DFT results

Task: estimate the r2SCAN meta-GGA result for ScRuIrAl (#216).
Answer: ΔE_hull 51 meV/atom, cohesive energy per atom 6.14 eV/atom, DOS at E_F 0.63 per eV per atom, γ_bare 5.92 mJ/(mol K²), density ρ 10.21 g/cm³ and ΔH_f (incl. SOC) -0.870 eV/atom

Task: estimate the PBEsol+DMFT result for Sc3NbO (#221).
Answer: electronic heat capacity coefficient 20.025 mJ/(mol K²)

Q: What does r2SCAN meta-GGA give for YTa2Si2 (#139)?
A: The ΔE_hull is 56 meV/atom, the cohesive energy per atom is 6.56 eV/atom, the DOS at E_F is 0.31 per eV per atom, the γ_bare is 3.70 mJ/(mol K²), the density ρ is 9.01 g/cm³ and the ΔH_f (incl. SOC) is -0.686 eV/atom.

Task: estimate the r2SCAN meta-GGA result for Fe2NiPt (Pmmm).
Answer: ΔE_hull 28 meV/atom, cohesive energy per atom 5.13 eV/atom, DOS at E_F 0.61 per eV per atom, γ_bare 5.72 mJ/(mol K²), density ρ 12.01 g/cm³ and ΔH_f (incl. SOC) -0.213 eV/atom

Task: estimate the DFT (PBEsol) result for half-Heusler LiCdP.
Answer: softest optical mode frequency at q = 0 (negative if unstable) 211.8 cm⁻¹, linear CTE α_avg (300 K) 15.11 ppm/°C, average Grüneisen parameter at 300 K 1.347, C_p(300 K) 68.88 J/(mol K) and entropy at 298.15 K 88.05 J/(mol K)

Task: estimate the r²SCAN+rVV10 result for In0.54Sn0.32Ga0.14O1.66 glass (remark: a learned potential made the glass).
Answer: vibrational entropy at 300 K 2.53 k_B per atom and zero-point energy 64.7 meV/atom

Q: What does r²SCAN+rVV10 give for KRuP (P4/nmm)?
A: The ΔE_hull is 0.0 meV/atom, the cohesive energy per atom is 4.36 eV/atom, the DOS at E_F is 0.34 per eV per atom, the γ_bare is 2.40 mJ/(mol K²) and the density ρ is 3.50 g/cm³.

Q: What does PBEsol+DMFT give for YNi2Cd (#194)?
A: The electronic heat capacity coefficient is 6.636 mJ/(mol K²).

Task: estimate the a learned potential, harmonic, on a structure that the potential relaxed and DFT didn't result for Y2GaSn5 (P4/mmm) (element: Y).
Answer: upper-to-lower edge frequency ratio of the lowest phonon band gap (machine-learning potential, 1 if no gap) 1, vibrational zero-point energy calculated with a machine learning force field 18.0 meV/atom, vibrational entropy at 298 K by a learned potential 369.6 J/(mol K), average vibrational frequency of Y from a machine-learning potential 104 cm⁻¹ and one-dimensional root-mean-square displacement of yttrium at 298 K (MLIP) 0.125 angstrom

Task: estimate the PBEsol+DMFT result for Pt7Ni (#225).
Answer: electronic heat capacity coefficient 27.976 mJ/(mol K²)

Task: estimate the r²SCAN+rVV10 result for K2P3 (#69).
Answer: C_v(50 K) 42.0 J/(mol K), C_v(100 K) 76.5 J/(mol K), C_v(200 K) 103.0 J/(mol K), C_v(298 K) 113.0 J/(mol K), C_v(600 K) 121.5 J/(mol K) and C_v(1000 K) 123.5 J/(mol K)

Q: What does r2SCAN meta-GGA give for lead palladium oxide (PbPdO2) (#74)?
A: The ΔE_hull is 0.0 meV/atom, the cohesive energy per atom is 4.08 eV/atom, the DOS at E_F is 0.014 per eV per atom, the γ_bare is 0.12 mJ/(mol K²), the density ρ is 9.43 g/cm³ and the ΔH_f (incl. SOC) is -0.874 eV/atom.

Task: estimate the r²SCAN+U+rVV10 result for BiCrO4 (P2/c).
Answer: ΔE_hull 59 meV/atom, DOS at E_F 0.06 per eV per atom, γ_bare 0.84 mJ/(mol K²), density ρ 6.24 g/cm³ and ΔH_f (incl. SOC) -1.545 eV/atom

Task: estimate the r2SCAN meta-GGA result for Mg5AgGa4 (#123).
Answer: ΔE_hull 49 meV/atom, cohesive energy per atom 2.41 eV/atom, DOS at E_F 0.31 per eV per atom, γ_bare 7.4 mJ/(mol K²) and density ρ 4.56 g/cm³

Task: estimate the r2SCAN meta-GGA result for Fe2Co2NiIrGa2 (#115).
Answer: ΔE_hull 36 meV/atom, cohesive energy per atom 4.83 eV/atom, DOS at E_F 0.33 per eV per atom, γ_bare 6.24 mJ/(mol K²), density ρ 10.46 g/cm³ and ΔH_f (incl. SOC) -0.295 eV/atom

Q: What does PBEsol+DMFT give for FeIr2Co (#59) ((001)-plane biaxial strain: +2%, cell clamped out of plane)?
A: The electronic heat capacity coefficient is 43.00 mJ/(mol K²).

Task: estimate the r2SCAN meta-GGA result for CrTiS3 (#148).
Answer: ΔE_hull 36 meV/atom, cohesive energy per atom 4.71 eV/atom, DOS at E_F 0.23 per eV per atom, γ_bare 2.65 mJ/(mol K²) and density ρ 3.68 g/cm³

Q: What does r2SCAN meta-GGA give for LaNi9Ge2 (I41/amd)?
A: The ΔE_hull is 8 meV/atom, the cohesive energy per atom is 4.76 eV/atom, the DOS at E_F is 0.58 per eV per atom, the γ_bare is 16.3 mJ/(mol K²) and the density ρ is 8.80 g/cm³.

Task: estimate the DFT (PBEsol) result for Pt4InSn7 (#215).
Answer: linear CTE α_avg (300 K) 11.48 ppm/°C, average Grüneisen parameter at 300 K 2.039, C_p(300 K) 299.9 J/(mol K) and entropy at 298.15 K 506.0 J/(mol K)

Task: estimate the r²SCAN+rVV10 result for amorphous Si29In20Te51 (remark: a learned potential made the glass).
Answer: vibrational entropy at 300 K 5.09 k_B per atom and zero-point energy 28.8 meV/atom

Q: What does PBEsol+DMFT give for NiCo5Ge3 (P63/mcm) (at 6 GPa)?
A: The electronic heat capacity coefficient is 43.137 mJ/(mol K²).

Task: estimate the r²SCAN+U result for SrCo2SbF8 (#2).
Answer: ΔE_hull 281 meV/atom, DOS at E_F 0.55 per eV per atom, γ_bare 15.5 mJ/(mol K²), density ρ 4.80 g/cm³ and ΔH_f (incl. SOC) -2.527 eV/atom

Task: estimate the r²SCAN+U result for AlVW2O8 (#13).
Answer: vibrational contribution to the entropy at 50 K 8 J/(mol K), vibrational contribution to the entropy at 100 K 36 J/(mol K), vibrational contribution to the entropy at 200 K 114 J/(mol K), vibrational contribution to the entropy at 298 K 188 J/(mol K), vibrational contribution to the entropy at 600 K 362 J/(mol K) and vibrational contribution to the entropy at 1000 K 506 J/(mol K)

Q: What does r2SCAN meta-GGA give for AgPtAsO6 (#163)?
A: The ΔE_hull is 60 meV/atom, the cohesive energy per atom is 3.87 eV/atom, the DOS at E_F is 0.28 per eV per atom, the γ_bare is 5.85 mJ/(mol K²), the density ρ is 7.75 g/cm³ and the ΔH_f (incl. SOC) is -0.717 eV/atom.